Calculations on K2NaNpCl6 (space group P21/c) with hybrid DFT (HSE06) yield a calculated E_g (direct) of 3.82 eV.